DFT results

compound; symmetry; functional; remark; result
LiFeHfTiO6; R3; HSE06; -; volume of the conventional unit cell (hexagonal axes, 30 atoms) 320.4 Å³
La4InSnSi4 (lanthanum indium tin silicide); P4/m; r2SCAN; -; "volume of the conventional unit cell 256.3 Å³; number of formula units Z 1; volume per atom 25.63 Å³"
Cu3Sn intermetallic; P6_3/mmc; PBE; -; "volume of the conventional unit cell 116.7 Å³; number of formula units Z 2; volume per atom 14.59 Å³"
CdAg5In2 intermetallic; I4/mmm; SevenNet-0 (machine-learned potential); -; "volume of the conventional unit cell 311.8 Å³; number of atoms in the cell 16"
Rb2SeCl4I2; I4/mmm; PET-MAD-S 1.6 (machine-learned potential); -; "volume of the conventional unit cell 602.2 Å³; number of formula units Z 2"
In5AlN4P2; R3; r2SCAN; -; volume of the conventional unit cell (hexagonal axes, 36 atoms) 634.2 Å³
PdGeTe; Pmn2_1; HISS+SOC; -; "volume of the conventional unit cell 128.0 Å³; number of atoms in the cell 6"
VMoTe2; P-3m1; PBE; doubtful; volume of the conventional unit cell (4 atoms) 85.68 Å³
Ba3La4O9 (barium lanthanum oxide); R3; HSE06; -; "volume of the conventional unit cell (hexagonal axes, Z = 3) 943.2 Å³; volume per atom 19.65 Å³"
LiTaTe2 (lithium tantalum telluride); P6_3/mmc; HSE06; -; volume of the conventional unit cell (8 atoms) 178.5 Å³
K2PdCd2Cl8; C2/m; MACE-MPA-0 (machine-learned potential); -; "volume of the conventional unit cell 740.6 Å³; number of formula units Z 2"
zircon-type HfSiO4; -; SCAN+rVV10; -; "volume of the conventional unit cell 253.3 Å³; number of atoms in the cell 24"